Simulation summary

formula & theory & B$_0$ (AFQMC) [GPa] & V$_0$ (AFQMC) [Å³ per atom] & relative AFQMC correction to the equilibrium volume [%] \\
\hline
spinel zinc indate & AFQMC on the volume (with the RPA's size correction) & 159 & 12.64 & -0.5 \\